Calculated properties

| compound | symmetry | functional | result |
|---|---|---|---|
| orthorhombic Ca2Ag3 | Cmce, #64 | r2SCAN | C11 61.5 GPa; C12 37.3 GPa; C13 46.5 GPa; C22 62.2 GPa; C23 40.9 GPa; C33 72.9 GPa |
| HfPtSe3Te | P3m1 | LDA | density of electronic states g(E) within roughly 0.2 eV on either side of the Fermi level 0.207 states/eV per atom |